Crystal & Space group & Theory & Total magnetic moment per formula unit [Bohr magnetons] \\
\hline
Mg$_2$Mn$_2$O$_9$Ta$_2$ & P$\bar{3}$c1 & r2SCAN+U & 0.00 \\
FeRhSb & F$\bar{4}$3m & r2SCAN & 4.0 \\